{"formula": "Fe3Si (triiron silicide)", "sg": "Pm-3m", "experimental value": "Fe3Si (Fm-3m): density 7.191 g/cm³ (single crystal, 293 K)", "xc": "r²SCAN", "distance to the convex hull [meV atom⁻¹]": 14, "cohesive energy per atom [eV per atom]": 4.87, "Fermi-level density of states [per eV per atom]": 0.48, "Sommerfeld constant without mass enhancement [mJ/(mol K²)]": 4.56, "calculated density [g/cm3]": 6.98}
{"formula": "Sr2Ni4SnAs3", "sg": "P-4m2", "xc": "r²SCAN", "distance to the convex hull [meV atom⁻¹]": 79, "cohesive energy per atom [eV per atom]": 4.02, "Fermi-level density of states [per eV per atom]": 0.58, "Sommerfeld constant without mass enhancement [mJ/(mol K²)]": 13.7, "calculated density [g/cm3]": 6.98, "ΔEf with SOC [eV per atom]": -0.611}
{"formula": "Mg2Ni3Si", "sg": "R-3m", "xc": "PBEsol+DMFT", "electronic specific heat coefficient Cel/T [mJ/(mol K²)]": 6.558}
{"formula": "Mn2Pd3Al", "sg": "P2/m", "xc": "r²SCAN", "distance to the convex hull [meV atom⁻¹]": 16, "cohesive energy per atom [eV per atom]": 4.38, "Fermi-level density of states [per eV per atom]": 0.33, "Sommerfeld constant without mass enhancement [mJ/(mol K²)]": 4.62, "calculated density [g/cm3]": 8.67}
{"formula": "Sc2PtAg", "sg": "P4/mmm", "xc": "r²SCAN", "distance to the convex hull [meV atom⁻¹]": 28, "cohesive energy per atom [eV per atom]": 4.96, "Fermi-level density of states [per eV per atom]": 0.65, "Sommerfeld constant without mass enhancement [mJ/(mol K²)]": 6.16, "calculated density [g/cm3]": 8.68, "ΔEf with SOC [eV per atom]": -0.796}
{"formula": "AgCu", "sg": "P4/nmm", "xc": "PBEsol", "lowest optical phonon frequency at Γ (imaginary shown as negative) [cm-1]": 93.07, "isotropically averaged linear thermal expansion coefficient (TEC) at 300 K [ppm/°C]": 16.32, "macroscopic Grüneisen parameter at 300 K": 2.336, "constant-pressure heat capacity (Cp) at 300 K [J/(mol K)]": 49.90, "entropy at 298.15 K [J/(mol K)]": 76.20}
{"formula": "Hf10AgSb5", "sg": "I422", "xc": "r²SCAN", "distance to the convex hull [meV atom⁻¹]": 0.0, "cohesive energy per atom [eV per atom]": 5.45, "Fermi-level density of states [per eV per atom]": 0.50, "Sommerfeld constant without mass enhancement [mJ/(mol K²)]": 18.7, "calculated density [g/cm3]": 12.24, "ΔEf with SOC [eV per atom]": -0.496}
{"formula": "Y2AgIn", "sg": "Fm-3m", "xc": "r²SCAN", "distance to the convex hull [meV atom⁻¹]": 0.0, "cohesive energy per atom [eV per atom]": 3.87, "Fermi-level density of states [per eV per atom]": 0.60, "Sommerfeld constant without mass enhancement [mJ/(mol K²)]": 5.64, "calculated density [g/cm3]": 6.54}
{"formula": "scheelite zirconium germanate (ZrGeO4)", "xc": "PET-OMAD-S (machine-learned potential)", "lowest optical phonon frequency at Γ (imaginary shown as negative) [cm-1]": 158.4, "isotropically averaged linear thermal expansion coefficient (TEC) at 300 K [ppm/°C]": 4.936, "macroscopic Grüneisen parameter at 300 K": 1.099, "constant-pressure heat capacity (Cp) at 300 K [J/(mol K)]": 109.50, "entropy at 298.15 K [J/(mol K)]": 97.20}
{"formula": "Hf2CuAg3", "sg": "P4mm", "xc": "r²SCAN", "distance to the convex hull [meV atom⁻¹]": 105, "cohesive energy per atom [eV per atom]": 4.20, "Fermi-level density of states [per eV per atom]": 0.30, "Sommerfeld constant without mass enhancement [mJ/(mol K²)]": 4.26, "calculated density [g/cm3]": 11.73, "ΔEf with SOC [eV per atom]": 0.002}
{"formula": "NH4NaPO3F·H2O", "sg": "Pc", "xc": "r²SCAN+rVV10", "heat capacity at constant volume (50 K) [J/(mol K)]": 35, "heat capacity at constant volume (100 K) [J/(mol K)]": 83, "heat capacity at constant volume (200 K) [J/(mol K)]": 143, "heat capacity at constant volume (298 K) [J/(mol K)]": 181, "heat capacity at constant volume (600 K) [J/(mol K)]": 241, "heat capacity at constant volume (1000 K) [J/(mol K)]": 281}
{"formula": "NaVSi2O6", "sg": "C2/c", "xc": "r²SCAN+U", "heat capacity at constant volume (50 K) [J/(mol K)]": 14, "heat capacity at constant volume (100 K) [J/(mol K)]": 55, "heat capacity at constant volume (200 K) [J/(mol K)]": 124, "heat capacity at constant volume (298 K) [J/(mol K)]": 165, "heat capacity at constant volume (600 K) [J/(mol K)]": 218, "heat capacity at constant volume (1000 K) [J/(mol K)]": 237}